DFT results

r2SCAN+rVV10 with HSE06 band edges predicts that M-GdNbO4(010) on top of t-HfO2(100) (remark: 4f levels left out) has an E_v(GdNbO4) - E_v(HfO2) of -0.709 eV and an E_c(GdNbO4) - E_c(HfO2) of -1.83 eV.
r2SCAN+rVV10 predicts that Na2ThUSe4 (P2/m) has a magnitude of the spin contribution to the uranium magnetic moment in the presence of SOC of 2.49 μB.